DFT results

cubic thallium monoiodide
functional: r²SCAN+D3
unit-cell volume (2 atoms): 74.28 Å³

scandium orthoniobate (No. 125)
functional: r²SCAN+U
unit-cell volume (Z = 2): 129.1 Å³

GaFeRu2 (No. 123)
functional: r2SCAN meta-GGA
unit-cell volume: 52.64 Å³
number of formula units Z: 1
volume per atom: 13.16 Å³

BaTiO3 (C2221)
functional: r2SCAN meta-GGA
unit-cell volume: 799.2 Å³
number of atoms in the cell: 60
volume per atom: 13.32 Å³

Al2ZnGeN4 (No. 6)
functional: GGA-PBEsol
unit-cell volume: 87.55 Å³
number of formula units Z: 1

chalcopyrite cadmium tin diarsenide
functional: r2SCAN meta-GGA
unit-cell volume: 453.9 Å³
number of formula units Z: 4

Mg2ZnS2Se (Cmc21)
functional: r2SCAN meta-GGA
unit-cell volume: 546.0 Å³
number of formula units Z: 4

SrMg4Au2 (P42/mnm)
functional: r2SCAN meta-GGA
unit-cell volume: 319.9 Å³
number of formula units Z: 2